First-principles data

| crystal | space group | theory | ΔH_f [eV/atom] | measured |
|---|---|---|---|---|
| La5LiS8 | I-4 | GGA-PBEsol | -2.16 | - |
| Bi2Fe4O9 | Pbam | HSE | -1.56 | - |
| ZrSnPtSeS₅ | No. 8 | r²SCAN+rVV10 | -0.92 | - |
| Pb₃Zn₃Se₅Te | No. 156 | r²SCAN-L | -0.54 | - |
| PbO2 | Pnma | HSE | -0.66 | PbO2 (plattnerite, P42/mnm): formation enthalpy -277.4 kJ/mol, or -0.9584 eV/atom (298.15 K) |
| CaScAg₆ | No. 12 | r²SCAN | -0.17 | - |
| Na₃H₂Cl | No. 164 | r²SCAN | -0.85 | - |
| Zr₃NiRh₂ | No. 65 | r²SCAN | -0.64 | - |